Computed values

zincite (ZnO), (10-10) slab, 14.2 Å thick film / DFT-r2SCAN / surface energy per unit area 1.1 J m-2
Ni2GeSi (space group Pmn21), (010) surface, 15.8 Å film / DFT-PBEsol / surface energy per unit area 2.0 J m-2